Simulation summary

Calculations on Fe₂RhCu (space group I4/mmm) with r²SCAN yield an electronic DOS at the Fermi energy of 0.53 per eV per atom.
With r²SCAN+rVV10, we obtain for the P2₁/m ZrSe₃(001)/Pbcn BiVO₄(010) interface a work of separation (WoS) of 0.30 J/m2, a shortest nearest-neighbour distance across the interface of 3.13 Å and a potential step due to the interface dipole of -0.21 eV.
With r²SCAN+rVV10, we obtain for LaGdH₂Cl₄ (space group P6̄m2) a hole eff. mass (ab plane) of 4.3 m₀.
With r²SCAN + SOC, we obtain for Cs₃GeTe₃ (space group C2/c) a spin-orbit-induced spin splitting in the valence band of 0.00 meV, a valence-band spin-splitting constant of 0.00 eV Å, a magnitude of the conduction-band spin splitting of 0.00 meV and a conduction-band spin-splitting coefficient α of 0.00 eV Å.